DFT results

rhombohedral Be4BPS4 (R3m) was studied in r²SCAN, where its unit cell volume (hexagonal axes, 30 atoms) equals 415.5 Å³.

Within HSEsol, hexagonal rhenium tetraboride (ReB4) (P63/mmc) is found to have a unit cell volume (10 atoms) of 78.30 Å³.

Within r²SCAN+rVV10, W2SnSe5Te (Cm) is found to have a unit cell volume of 427.9 Å³, a number of formula units Z of 2 and a volume per atom of 23.77 Å³.

monoclinic ScCu3In2O6 (C2/m) was studied in PBE, where its unit cell volume (24 atoms) equals 333.9 Å³ and its volume per atom equals 13.91 Å³.

Within PET-MAD-S 1.6 (machine-learned potential), YN (P-6m2) is found to have a unit cell volume of 29.39 Å³, a number of formula units Z of 1 and a volume per atom of 14.70 Å³.

rhombohedral UBrClF (R3m) was studied in r²SCAN+rVV10, where its unit cell volume (hexagonal axes) equals 298.0 Å³, its number of formula units Z equals 3 and its volume per atom equals 24.83 Å³.

Within PBE, trigonal lanthanum scandium oxide (LaScO3) (P3m1) is found to have a unit cell volume (15 atoms) of 209.1 Å³ and a volume per atom of 13.94 Å³.

Within r²SCAN, tetragonal yttrium orthoniobate (YNbO4) (I41/amd) is found to have a unit cell volume (Z = 4) of 349.7 Å³ and a volume per atom of 14.57 Å³.

Within HSE06, TaRu (P4/nmm) is found to have a unit cell volume of 63.37 Å³ and a number of atoms in the cell of 4.

cubic MgLaCuGa (F-43m) was studied in r²SCAN, where its unit cell volume equals 342.2 Å³, its number of formula units Z equals 4 and its volume per atom equals 21.39 Å³.

cubic AgCuPdSn (F-43m) was studied in PBEsol, where its unit cell volume equals 254.4 Å³ and its number of atoms in the cell equals 16.

orthorhombic In2Ga3BP6 (Pmm2) was studied in r²SCAN, where its unit cell volume equals 244.5 Å³ and its number of formula units Z equals 1.

KCmO2 (R-3m) was studied in r²SCAN, where its unit cell volume (hexagonal axes, 12 atoms) equals 207.5 Å³.

Within HSE06+D3, rhombohedral As2SSe2 (R-3m) is found to have a unit cell volume (hexagonal axes) of 328.2 Å³ and a number of formula units Z of 3.

Within PBEsol, tetragonal Co2Cu2Al (I4/mmm) is found to have a unit cell volume (Z = 2) of 111.5 Å³.

Within MACE-MPA-0 (machine-learned potential), γ-YPS is found to have a unit cell volume (Z = 2) of 292.9 Å³.

hexagonal MoOs3B4 (P-6m2) was studied in r²SCAN, where its unit cell volume equals 83.12 Å³, its number of formula units Z equals 1 and its volume per atom equals 10.39 Å³.

Within PET-OMAD-S (machine-learned potential), monoclinic In4AlGaAs4Sb2 (C2/m) is found to have a unit cell volume (24 atoms) of 544.8 Å³.

Within LDA, trigonal AsS2 (P-3m1) is found to have a unit cell volume of 56.60 Å³ and a number of atoms in the cell of 3.

tetragonal Ta2Cu (I4/mcm) was studied in EAM (force field), where its unit cell volume equals 190.0 Å³ and its number of formula units Z equals 4.

Within rVV10, monoclinic TaSn3S5Te3 (Pm) is found to have a unit cell volume (12 atoms) of 331.4 Å³.

tetragonal RbCrF4 (P4/mmm) was studied in r²SCAN, where its unit cell volume (6 atoms) equals 93.48 Å³.

1T-lithium vanadium disulfide was studied in AM05 (remark: not the ground state; doubtful: it relaxed to a cell whose proportions differ from the given one's by over 8%), where its unit cell volume (4 atoms) equals 56.92 Å³.

Within PBE, cubic K2RbSbCl6 (Fm-3m) is found to have a unit cell volume of 1512 Å³ and a number of formula units Z of 4.